Computed values

1. W11ReAlSi23Bi4 [I4/mmm]: r2SCAN net moment per formula unit 0.00 μB
2. Cs2BeHBr3 [P2_1/c]: r²SCAN+rVV10 net moment per formula unit 0.00 μB
3. full-Heusler ScPd2Sn: r2SCAN net moment per formula unit 0.00 μB
4. GeO(SO4) [C2/c]: r²SCAN+D4 net moment per formula unit 0.00 μB
5. Sr2CoN2O8 [C2/m]: HSE06 (remark: another spin order may be lower) net moment per formula unit 3.00 μB
6. CaGaTiN3 [Cc]: r2SCAN net moment per formula unit 0.00 μB
7. La2C2Te [C2/m]: r²SCAN+rVV10 net moment per formula unit 0.00 μB
8. LuMgIn2 [P4/mmm]: PBEsol net moment per formula unit 0.00 μB
9. YMgSiO4F [C2/c]: r²SCAN+rVV10 net moment per formula unit 0.00 μB
10. Ti2IrCo2NiAl2 [P-4m2]: N12 (remark: another spin order may be lower) net moment per formula unit 0.82 μB
11. Mn2FeAg2 [P4/nmm]: r2SCAN net moment per formula unit 0.00 μB
12. GaVO3 [P-1]: r²SCAN+U net moment per formula unit 0.00 μB